Computed values

## V4Ni2Pt3 [Immm]
DFT (r2SCAN) results
cell volume V (18 atoms): 239.8 Å³

## orthorhombic Nb3Ta2O11Cl2 [Amm2, No. 38]
r²SCAN+D4 results
volume of the conventional unit cell: 563.0 Å³
number of atoms in the cell: 36

## tetragonal Sn2Mo [I4/mcm, No. 140]
DFT (r2SCAN) results
unit cell volume: 249.3 Å³
number of formula units Z: 4

## monoclinic Ga2Au2Se3S [Pm, No. 6]
rVV10 results
volume of the conventional unit cell: 201.2 Å³
number of formula units Z: 1

## tetragonal IrSrBaH5 [P-4m2, No. 115]
DFT (r2SCAN) results
cell volume: 243.5 Å³
number of atoms in the cell: 16
volume per atom: 15.22 Å³

## hexagonal Zr4AuN3 [P6_3/mmc, No. 194]
DFT (r2SCAN) results
conventional cell volume: 227.8 Å³
number of formula units Z: 2

## monoclinic InZr4N [P2/m, No. 10]
DFT (r2SCAN) results
unit cell volume (Z = 2): 235.1 Å³

## monoclinic ZrHf5N6 [P2/m, No. 10]
DFT-PBEsol results
unit cell volume (Z = 1): 136.8 Å³